DFT results

Crystal, Symmetry, Theory, Cell volume V [Å³], Number of formula units Z
Y2ZrO5, "Cmc2_1, orthorhombic", DFT (r2SCAN), 500.5, 4